[PBEsol+DMFT] trigonal intermetallic Ru7Rh5 [P3m1, trigonal], Fe_Rh (site 4 of 5), x_Fe = 20%: largest lasting moment of a d shell in the paramagnet = 1.855 μB, largest instantaneous moment of a d shell = 2.502 μB
[PBEsol+DMFT] tetragonal intermetallic Ti5Pt3 [P4/mmm, tetragonal]: largest lasting moment of a d shell in the paramagnet = 0.290 μB, largest instantaneous moment of a d shell = 1.637 μB, mass enhancement of the quasiparticles = 1.182
[PBEsol+DMFT] rhombohedral tantalum tungsten molybdenum arsenide (TaWMoAs3) [R3, rhombohedral]: largest lasting moment of a d shell in the paramagnet = 0.146 μB, largest instantaneous moment of a d shell = 1.767 μB, mass enhancement of the quasiparticles = 1.063
[PBEsol+DMFT] orthorhombic iron boride (Fe3B) [Pnma, orthorhombic], biaxial ε∥ = -1%, (010) plane: largest lasting moment of a d shell in the paramagnet = 1.177 μB, largest instantaneous moment of a d shell = 2.065 μB, mass enhancement of the quasiparticles = 2.268
[PBEsol+DMFT] tetragonal ordered Mn2FeGe0.5Si0.5 [P-4m2, tetragonal]: largest lasting moment of a d shell in the paramagnet = 2.444 μB, largest instantaneous moment of a d shell = 2.850 μB
[PBEsol+DMFT] monoclinic ordered FeTe0.5Se0.5S [Pm, monoclinic], P = 8 GPa: largest lasting moment of a d shell in the paramagnet = 0.070 μB, largest instantaneous moment of a d shell = 1.551 μB
[PBEsol+DMFT] orthorhombic intermetallic Ta2Ir5Mn [Amm2, orthorhombic]: largest lasting moment of a d shell in the paramagnet = 2.795 μB, largest instantaneous moment of a d shell = 3.152 μB
[PBEsol+DMFT] MoN [Pnma]: largest lasting moment of a d shell in the paramagnet = 0.104 μB, largest instantaneous moment of a d shell = 1.654 μB, mass enhancement of the quasiparticles = 1.116
[PBEsol+DMFT] rhombohedral intermetallic Pt3Ni(11-20) slab [R-3m, rhombohedral], d_slab = 4.1 Å: largest lasting moment of a d shell in the paramagnet = 0.781 μB, largest instantaneous moment of a d shell = 1.063 μB
[PBEsol+DMFT] orthorhombic intermetallic Ta2AlCo5 [C222, orthorhombic]: largest lasting moment of a d shell in the paramagnet = 0.527 μB, largest instantaneous moment of a d shell = 1.521 μB, mass enhancement of the quasiparticles = 1.602
[PBEsol+DMFT] NbWS3Se [P21/m], sheet, 2 layers: largest lasting moment of a d shell in the paramagnet = 0.137 μB, largest instantaneous moment of a d shell = 1.685 μB, mass enhancement of the quasiparticles = 1.060
[PBEsol+DMFT] triclinic copper tantalum vanadium oxide (CuTaVO6) [P1, triclinic] (remark: not the ground state): largest lasting moment of a d shell in the paramagnet = 0.855 μB, largest instantaneous moment of a d shell = 1.443 μB
[PBEsol+DMFT] rhombohedral lead manganese fluoride (PbMnF6) [R-3, rhombohedral]: largest lasting moment of a d shell in the paramagnet = 2.969 μB, largest instantaneous moment of a d shell = 3.118 μB
[PBEsol+DMFT] hexagonal intermetallic Y3Pt2Ni3 [P-62m, hexagonal]: largest lasting moment of a d shell in the paramagnet = 0.060 μB, largest instantaneous moment of a d shell = 0.995 μB, mass enhancement of the quasiparticles = 1.173
[PBEsol+DMFT] cubic intermetallic MnIrCoPb [F-43m, cubic], P = 12 GPa: largest lasting moment of a d shell in the paramagnet = 3.731 μB, largest instantaneous moment of a d shell = 3.858 μB
[PBEsol+DMFT] CoTe [I-4m2]: largest lasting moment of a d shell in the paramagnet = 0.650 μB, largest instantaneous moment of a d shell = 1.611 μB, mass enhancement of the quasiparticles = 1.940
[PBEsol+DMFT] tetragonal intermetallic Ti3CoRh2 [P4/mmm, tetragonal]: largest lasting moment of a d shell in the paramagnet = 0.468 μB, largest instantaneous moment of a d shell = 1.598 μB, mass enhancement of the quasiparticles = 1.362
[PBEsol+DMFT] tetragonal intermetallic CoPt2Pd [P4/mmm, tetragonal], using the CoPt2Ni cell parameters: largest lasting moment of a d shell in the paramagnet = 0.988 μB, largest instantaneous moment of a d shell = 1.665 μB, mass enhancement of the quasiparticles = 1.849
[PBEsol+DMFT] trigonal strontium nickel bismuth oxide (Sr3NiBi2O9) [P-3m1, trigonal]: largest lasting moment of a d shell in the paramagnet = 0.243 μB, largest instantaneous moment of a d shell = 1.304 μB, mass enhancement of the quasiparticles = 1.585
[PBEsol+DMFT] tetragonal titanium indium nitride (Ti6In2N) [P4/mmm, tetragonal]: largest lasting moment of a d shell in the paramagnet = 0.453 μB, largest instantaneous moment of a d shell = 1.720 μB, mass enhancement of the quasiparticles = 1.421
[PBEsol+DMFT] tetragonal intermetallic Co2NiSn [P4/mmm, tetragonal]: largest lasting moment of a d shell in the paramagnet = 0.987 μB, largest instantaneous moment of a d shell = 1.621 μB, mass enhancement of the quasiparticles = 2.757
[PBEsol+DMFT] TiCo2Ge [Fm-3m], (110) surface, 6.1 Å film: largest lasting moment of a d shell in the paramagnet = 0.253 μB, largest instantaneous moment of a d shell = 1.595 μB, mass enhancement of the quasiparticles = 1.419
[PBEsol+DMFT] tetragonal potassium titanium iron oxide (K2TiFeO6) [P4mm, tetragonal]: largest lasting moment of a d shell in the paramagnet = 2.644 μB, largest instantaneous moment of a d shell = 2.968 μB
[PBEsol+DMFT] NiCuBi2 [P-3m1]: largest lasting moment of a d shell in the paramagnet = 0.051 μB, largest instantaneous moment of a d shell = 0.947 μB, mass enhancement of the quasiparticles = 1.125